r2SCAN gives TaVTi₄Ga₂ in I4/mmm (+1% biaxial strain parallel to (001)) (remark: without LO-TO splitting) a highest-frequency Γ mode without LO–TO splitting of 278 cm^-1.
r²SCAN+rVV10 predicts that Ca2Rh in I4/mmm has a resistivity × MFP, worst axis of 15.0 ×10⁻¹⁶ Ω m².
r2SCAN predicts that CaZn₃ in Pnma has a dip position in the reflection spectrum of 410 nm and a reflectance at the dip of 59 %.
PBEsol+D3(BJ) predicts that BiNO₂F₆ in Cmmm (at 6 gigapascals) has a frequency of the lowest Γ-point optical mode (negative values denote imaginary frequencies) of -75.24 cm^-1.
r²SCAN+rVV10 predicts that C₄H₁₀Cl₂CuN₂O₄ in C2/c has a ⟨q_Bader⟩(N) of -1.33 e, a ⟨q_Bader⟩(H) of 0.40 e, a ⟨q_Bader⟩(Cu) of 1.15 e, a ⟨q_Bader⟩(C) of 0.94 e, a ⟨q_Bader⟩(O) of -1.24 e and a ⟨q_Bader⟩(Cl) of -0.64 e.
TASK predicts that Ca₂Pb₄Te₃Se₃ in Pmmm (1/1 SL) (remark: doubtful) has a hole eff. mass (directional harmonic avg.) of 0.226 m₀.
HSE06 predicts that Mn substituting for Zr in ZrTe in P-6m2 (1 in 18) has a net spin magnetization integrated over the cell of 4.244 μ_B and a largest local magnetic moment (spin contribution) of 4.498 μ_B.
HSE06 predicts that CsK₂RbAu₂P₂ in Pm (+2% (001) biaxial strain, out-of-plane dimension fixed) has a calculated energy gap of 1.50 eV.
r²SCAN+U predicts that Na₃UF₇ in Cm has a volume of 15.2 Å³/atom.
r²SCAN+rVV10 with HSE06 band edges predicts that the monolayer GeS/Ta(110) interface (remark: the sheet didn't stay whole; this method failed a lab check: a barrier's change between two contacts, against spectra) has an n-type barrier height of 1.281 eV and a p-type barrier height of 1.118 eV.
r2SCAN predicts that Nb₃MoB₈ in P6/mmm has an incompressibility of 302 GPa.
r²SCAN+rVV10 gives YHBr₃ in P2/c an E above hull of 59 meV atom⁻¹, an E_coh of 3.87 eV per atom and a calculated density of 3.39 g/cm3.